Computed values

Q: What does the study of adsorption in HSE06 (starting from r2SCAN's structures) give for a (-113)-oriented surface of Pd13Rh2 (P-1, No. 2)?
A: The energy of adsorption of CO from the Heyd–Scuseria–Ernzerhof (HSE06) functional is -1.959 eV.